Calculated properties

| crystal | symmetry | case | functional | computed band gap [eV] |
|---|---|---|---|---|
| SnAu2Ba2 | Immm | under biaxial strain of +3% in the (100) plane, other dimensions fixed | DFT (PBEsol) | 0.00 |
| Nb2S3 | R-3m | - | HSE06+D3 | 0.00 |
| Na3CsC24 | P-6m2 | - | DFT (r2SCAN) | 0.00 |
| CsCd(NO2)3 | R3 | - | hybrid DFT (HSE06) | 4.26 |